Simulation summary

PET-OMAD-S (machine-learned potential) predicts that orthorhombic Rb6SeTe2 (Immm) has an orientation-averaged linear thermal expansion coefficient α_L(300 K) of 31.83 10⁻⁶/K, an average Grüneisen parameter at 300 K of 1.451, a molar heat capacity at constant pressure and 300 K of 231.57 J/(mol K) and an entropy S at T = 298.15 K of 489.78 J/(mol K).